- Co8RhPt (space group P4/m): PET-OMat-S (machine-learned potential) volume of the unit cell 118.0 Å³, number of formula units Z 1
- hexagonal CaHgAs (space group P$\bar{6}$2m): PET-OMAD-S (machine-learned potential) unit cell volume 209.9 Å³, number of atoms in the cell 9
- Cd2ZnS3 (space group I4/mmm): PBEsol cell volume V (12 atoms) 222.6 Å³, volume per atom 18.55 Å³
- hexagonal ZrN (space group P6$_{3}$/mmc): PBE cell volume V 48.48 Å³, number of atoms in the cell 4, volume per atom 12.12 Å³
- spinel CdV$_{2}$O$_{4}$: PET-OMat-S (machine-learned potential) (remark: not the ground state) conventional cell volume 694.0 Å³, number of formula units Z 8
- rock-salt PbTe: PBEsol unit-cell volume (8 atoms) 267.5 Å³
- Sr3Au2Zn2As4 (space group P-3m1): PBEsol unit-cell volume 258.1 Å³, number of formula units Z 1, volume per atom 23.46 Å³
- triclinic LiAgCdSiSe$_{3}$Te (space group P1): r²SCAN unit-cell volume 209.6 Å³, number of formula units Z 1, volume per atom 26.20 Å³
- ZnNiTiO4 (space group P4122): r2SCAN+U volume of the unit cell 296.8 Å³, number of atoms in the cell 28, volume per atom 10.60 Å³
- tetragonal TaV$_{2}$Ge$_{2}$ (space group P4/mbm): PBEsol unit-cell volume 145.4 Å³, number of atoms in the cell 10, volume per atom 14.54 Å³
- monoclinic GaAl$_{3}$N$_{3}$As (space group Pm): PET-OMat-S (machine-learned potential) conventional cell volume (Z = 1) 107.4 Å³
- rhombohedral KNa$_{2}$Cu$_{3}$P$_{2}$ (space group R$\bar{3}$m): r²SCAN unit cell volume (hexagonal axes, Z = 3) 466.6 Å³, volume per atom 19.44 Å³